r²SCAN+rVV10 run on amorphous Hf85Si10Al5 oxide (remark: a learned potential made the glass) finished: S_vib at T = 300 K = 2.32 k_B per atom, zero point energy E_ZP = 72.3 meV per atom
r2SCAN run on Mo2Ir2PtB5 (space group #44) finished: E_above_hull = 17 meV per atom, energy of cohesion = 6.59 eV/atom, DOS at the Fermi level = 0.41 per eV per atom, bare electronic specific heat coefficient γ = 9.6 mJ/(mol K²), mass density = 12.77 g cm⁻³, SOC-corrected formation energy = -0.370 eV/atom
PBEsol+DMFT run on RhIn2 (space group #225), (111)-oriented surface, 7.2 Å thick film finished: γ_el = 7.929 mJ/(mol K²)
r2SCAN run on Sr2HfPd3Sb4 (space group #115) finished: E_above_hull = 68 meV per atom, energy of cohesion = 4.06 eV/atom, DOS at the Fermi level = 0.40 per eV per atom, bare electronic specific heat coefficient γ = 9.4 mJ/(mol K²), mass density = 7.89 g cm⁻³, SOC-corrected formation energy = -0.816 eV/atom
PBEsol+DMFT run on FeAlSi2 (space group Cmcm) finished: γ_el = 4.524 mJ/(mol K²)
r2SCAN run on Ni6Zn2Ge (space group P-62m) finished: E_above_hull = 100 meV per atom, energy of cohesion = 3.98 eV/atom, DOS at the Fermi level = 0.71 per eV per atom, bare electronic specific heat coefficient γ = 15.12 mJ/(mol K²), mass density = 9.02 g cm⁻³
r2SCAN run on AuSb2As (space group #25) finished: E_above_hull = 40 meV per atom, energy of cohesion = 2.85 eV/atom, DOS at the Fermi level = 0.31 per eV per atom, bare electronic specific heat coefficient γ = 2.96 mJ/(mol K²), mass density = 8.92 g cm⁻³, SOC-corrected formation energy = -0.005 eV/atom
r2SCAN run on Sc3Pd2Al3Si (space group #189) finished: E_above_hull = 112 meV per atom, energy of cohesion = 4.72 eV/atom, DOS at the Fermi level = 0.33 per eV per atom, bare electronic specific heat coefficient γ = 6.93 mJ/(mol K²), mass density = 4.81 g cm⁻³
PBEsol+DMFT run on Ta2TiFe3As3 (space group #38) finished: γ_el = 48.609 mJ/(mol K²)
r2SCAN run on Ba3S2Se (space group #164) finished: entropy at 298.15 K = 249.42 J/(mol K)
r2SCAN run on LaCoGa6 (space group #123) finished: E_above_hull = 15 meV per atom, energy of cohesion = 3.64 eV/atom, DOS at the Fermi level = 0.38 per eV per atom, bare electronic specific heat coefficient γ = 7.20 mJ/(mol K²), mass density = 7.15 g cm⁻³
PBEsol+DMFT run on YLuTi2O6 (space group #164), at the lattice parameters of YLuAl2O6 finished: γ_el = 32.85 mJ/(mol K²)